With PBE, we obtain for AlInO₃ [Pm3̄m, #221] a volume of the unit cell (Z = 1) of 51.39 Å³.
With MACE-MPA-0 (machine-learned potential), we obtain for InN₂Sc [P4/nmm, #129] a unit-cell volume of 98.25 Å³ and a number of atoms in the cell of 8.
Calculations on tetragonal diiron arsenide with r2SCAN yield a volume of the conventional unit cell of 78.12 Å³ and a number of formula units Z of 2.
With PBEsol, we obtain for LaMg₄Y [F4̄3m, #216] a cell volume (24 atoms) of 630.3 Å³ and a volume per atom of 26.26 Å³.